chalcopyrite BeSiP2, anion: P
functional: DFT-r2SCAN
hydrolysis reaction energy ΔE for PH3 generation: -1.91 eV per H₂O